{"compound": "TiNbF₆", "space_group": "Fm-3m, No. 225", "method": "SevenNet-l3i5 (machine-learned potential)", "unit cell volume [Å³]": 536.9, "number of formula units Z": 4}
{"compound": "alpha-Cs₃Sb₂Cl₉", "space_group": "P321, No. 150", "method": "r2SCAN", "unit cell volume (14 atoms) [Å³]": 473.9, "volume per atom [Å³]": 33.85}
{"compound": "Li₂PbO₃", "space_group": "C2/c, No. 15", "method": "PBE", "unit cell volume [Å³]": 267.0, "number of atoms in the cell": 24, "volume per atom [Å³]": 11.13}
{"compound": "ordered Si₀.₂₅Ge₀.₇₅", "space_group": "Cmcm, No. 63", "method": "GFN1-xTB (tight binding)", "unit cell volume (16 atoms) [Å³]": 379.9}
{"compound": "AuAg₄", "space_group": "I4/m, No. 87", "method": "BEEF-vdW", "unit cell volume (Z = 2) [Å³]": 185.8}
{"compound": "LaIrFeB2", "space_group": "I-4m2", "method": "MACE-MPA-0 (machine-learned potential)", "unit cell volume (Z = 2) [Å³]": 146.5}
{"compound": "CsCrVCl₆", "space_group": "P312, No. 149", "method": "r2SCAN", "unit cell volume (9 atoms) [Å³]": 270.6}
{"compound": "bcc Mo", "method": "r2SCAN", "unit cell volume (2 atoms) [Å³]": 31.42}